Calculated properties

At the r²SCAN level, Rh₃ScB₄ (P6₃/m, No. 176) shows a Fermi-level DOS projected onto Sc 3d orbitals (per eV per Sc atom) of 0.18, a Fermi-level DOS projected onto Rh 4d orbitals (per eV per Rh atom) of 0.14 and a Fermi-level DOS projected onto B 2p orbitals (per eV per B atom) of 0.066. According to r²SCAN, SnAu₃Sr₄ (Pmm2, No. 25) has a Fermi-level DOS projected onto Sr 4d orbitals (per eV per Sr atom) of 0.60, a Fermi-level DOS projected onto Au 5d orbitals (per eV per Au atom) of 0.040, a Fermi-level DOS projected onto Sn 5s orbitals (per eV per Sn atom) of 0.018 and a Fermi-level DOS projected onto Sn 5p orbitals (per eV per Sn atom) of 0.99.